Calculations on face-centered tetragonal In with r2SCAN+rVV10 yield an E$_{coh}$ of 2.65 eV atom⁻¹. When it is measured, the cohesive energy is 244 kJ/mol, or 2.53 eV per atom (enthalpy of atomization).